Calculations on Pb4SiGe3 (space group R3m, rhombohedral) with r²SCAN yield a unit-cell volume (hexagonal axes) of 722.2 Å³ and a number of formula units Z of 3.
With PET-OMat-S (machine-learned potential), we obtain for cobalt palladium bismuth arsenide (CoPdBiAs) (space group Pmm2, orthorhombic) a unit-cell volume (Z = 2) of 148.4 Å³ and a volume per atom of 18.55 Å³.
Calculations on intermetallic CaCu (space group Cmcm, orthorhombic) with r2SCAN+SOC yield a unit-cell volume of 188.5 Å³, a number of atoms in the cell of 8 and a volume per atom of 23.57 Å³.
With r²SCAN, we obtain for zinc gallium titanium oxide (ZnGa2TiO6) (space group R3, rhombohedral) a unit-cell volume (hexagonal axes, 30 atoms) of 298.5 Å³.
Calculations on intermetallic Ba3AcAl8 (space group Pmma, orthorhombic) with r²SCAN yield a unit-cell volume (24 atoms) of 647.5 Å³.
With GGA-PBEsol, we obtain for Nb8Ni2PdSb4 (space group I-42m) a unit-cell volume (Z = 2) of 530.1 Å³.
Calculations on Li2CdSiTe3Se (space group Cm, monoclinic) with HSE06+D3 yield a unit-cell volume of 427.0 Å³, a number of atoms in the cell of 16 and a volume per atom of 26.69 Å³.
Calculations on scandium aluminum nitride (ScAlN2) (space group P-4m2, tetragonal) with PET-MAD-S 1.6 (machine-learned potential) yield a unit-cell volume of 49.46 Å³ and a number of formula units Z of 1.
Calculations on InB5N6 (space group P-62m) with PBE+D3(BJ) yield a unit-cell volume (12 atoms) of 120.6 Å³.
Calculations on body-centered cubic Ba with SevenNet-0 (machine-learned potential) yield a unit-cell volume (2 atoms) of 119.0 Å³.
Calculations on La2Pb5Sn3 (space group P4/mmm) with r²SCAN yield a unit-cell volume (20 atoms) of 593.4 Å³ and a volume per atom of 29.67 Å³.
Calculations on Nb2Ir3Co3 (space group P-6m2) with GGA-PBEsol yield a unit-cell volume of 106.5 Å³ and a number of formula units Z of 1.